| Formula | Symmetry | Case | Functional | Remark | Result |
|---|---|---|---|---|---|
| MgRh2CuB | P4/mmm | - | DFT (LDA) | doubtful | mean density of states in a window of roughly ±0.2 eV centred on EF 0.116 states/eV per atom |
| MoReSe4 | P-6m2 | - | DFT (LDA) | - | mean density of states in a window of roughly ±0.2 eV centred on EF 0.628 states/eV per atom; highest spin moment of any atom 0.000 μ_B |
| MoAlGe | I4mm | - | MS-B86bl | - | mean density of states in a window of roughly ±0.2 eV centred on EF 0.639 states/eV per atom; avg. Fermi velocity vF 2.966 10⁵ m/s |
| Ba2IrZnN | P4/mmm | - | DFT-HSE06 | - | mean density of states in a window of roughly ±0.2 eV centred on EF 0.423 states/eV per atom; Voigt–Reuss–Hill shear modulus 31.87 GPa; E_Hill 81.61 GPa; C11 94.40 GPa; C12 17.36 GPa; C13 25.17 GPa |
| W3Nb | Pmm2 | - | GAM | doubtful | mean density of states in a window of roughly ±0.2 eV centred on EF 0.718 states/eV per atom |
| Pt6AgAu | P4/mmm | -3% biaxial strain in the (001) plane | WC | - | mean density of states in a window of roughly ±0.2 eV centred on EF 0.984 states/eV per atom |
| Lu4PAsSb2 | P2/m | - | DFT-HSE06 | - | mean density of states in a window of roughly ±0.2 eV centred on EF 0.093 states/eV per atom |
| Zr2Hf3Ir | R-3m | - | r2SCAN+rVV10 | - | mean density of states in a window of roughly ±0.2 eV centred on EF 0.955 states/eV per atom |
| ordered Au3In0.5Al0.5 | P4/mmm | - | DFT-r2SCAN | - | mean density of states in a window of roughly ±0.2 eV centred on EF 0.302 states/eV per atom |
| MgRh2In | Fm-3m | - | vdW-DF3-opt1 | - | mean density of states in a window of roughly ±0.2 eV centred on EF 0.342 states/eV per atom; avg. Fermi velocity vF 6.798 10⁵ m/s |
| Fe6PtGe | P4/mmm | - | DFT-r2SCAN | - | mean density of states in a window of roughly ±0.2 eV centred on EF 0.554 states/eV per atom; spin polarization near the Fermi level -50.66 %; highest spin moment of any atom 2.855 μ_B |
| NbVAl | Imma | - | DFT-PBEsol | - | mean density of states in a window of roughly ±0.2 eV centred on EF 0.932 states/eV per atom; Voigt–Reuss–Hill shear modulus 78.69 GPa; E_Hill 204.5 GPa; direction-averaged ωp 3.942 eV; direction-averaged resistivity scaling figure of merit (ρ0λ) 10.33 10⁻¹⁶ Ω m²; Poisson's ratio (Voigt–Reuss–Hill average) 0.299 |
| TiV2Mo | Fm-3m | - | optB88-vdW | - | mean density of states in a window of roughly ±0.2 eV centred on EF 1.800 states/eV per atom; avg. Fermi velocity vF 3.543 10⁵ m/s |
| TiPdSi | P63mc | - | optB88-vdW | - | mean density of states in a window of roughly ±0.2 eV centred on EF 0.403 states/eV per atom; energy relative to the Pnma phase 108.2 meV atom⁻¹ |
| MgTiNi4 | F-43m | - | revTPSS | - | mean density of states in a window of roughly ±0.2 eV centred on EF 0.708 states/eV per atom |
| Ca2Au5Al2 | P4/mmm | +1% (100) biaxial strain | MS2 | doubtful | mean density of states in a window of roughly ±0.2 eV centred on EF 0.416 states/eV per atom |
| RhNi4Al5 | P4/mmm | - | DFT (LDA) | - | mean density of states in a window of roughly ±0.2 eV centred on EF 0.382 states/eV per atom |
| ScRhGe | P-62m | -1.6% strain applied along the [11-20] axis | DFT-PBEsol | - | mean density of states in a window of roughly ±0.2 eV centred on EF 0.395 states/eV per atom; strain-induced change in total energy 2.604 meV atom⁻¹; uniaxial normal stress (compression negative) -3.178 GPa |
| TaNb2W3 | P4/mmm | - | vdW-DF-cx | - | mean density of states in a window of roughly ±0.2 eV centred on EF 0.688 states/eV per atom |
| NbRhNi | I4mm | - | AM05 | - | mean density of states in a window of roughly ±0.2 eV centred on EF 0.537 states/eV per atom; avg. Fermi velocity vF 3.497 10⁵ m/s |
| fluorite-type CoSi2 | - | under biaxial strain of +2% in the (001) plane, other dimensions fixed | WC | - | mean density of states in a window of roughly ±0.2 eV centred on EF 0.363 states/eV per atom; avg. Fermi velocity vF 7.190 10⁵ m/s |
| TiZrCrRu | P4mm | - | r2SCAN+SOC | - | mean density of states in a window of roughly ±0.2 eV centred on EF 0.780 states/eV per atom; highest spin moment of any atom 2.325 μ_B; largest orbital moment magnitude on any atom 0.024 μ_B |
| ordered Sn0.5Ge2.5C | R3m | -0.75% (0001) biaxial strain | TPSS | - | mean density of states in a window of roughly ±0.2 eV centred on EF 0.101 states/eV per atom |
| IrPt3 | Pm-3m | - | AM05 | - | mean density of states in a window of roughly ±0.2 eV centred on EF 1.481 states/eV per atom |